{"formula": "Nb0.5V0.5B", "sg": "Cmcm", "case": "randomly mixed alloy", "xc": "r²SCAN", "mixing energy [meV/atom]": 67.4, "interaction parameter [eV per shared site]": 0.540, "density [g/cm³]": 6.68, "volume above Vegard's law [%]": 1.3}
{"formula": "Lu1.25In0.75O3", "sg": "Ia-3", "case": "randomly mixed alloy", "xc": "r²SCAN", "mixing energy [meV/atom]": 23.4, "interaction parameter [eV per shared site]": 0.250, "density [g/cm³]": 8.59, "volume above Vegard's law [%]": 0.3}
{"formula": "YGa0.267Ge0.733", "sg": "Cmcm", "case": "randomly mixed alloy", "xc": "r²SCAN", "mixing energy [meV/atom]": -21.9, "interaction parameter [eV per shared site]": -0.224, "net spin moment [μB/atom]": 0.00, "density [g/cm³]": 5.80, "volume above Vegard's law [%]": -0.2}
{"formula": "Cu2GeSe1.467S1.533", "sg": "Imm2", "case": "randomly mixed alloy", "xc": "r²SCAN", "mixing energy [meV/atom]": 7.6, "interaction parameter [eV per shared site]": 0.061, "density [g/cm³]": 5.09, "volume above Vegard's law [%]": -0.1}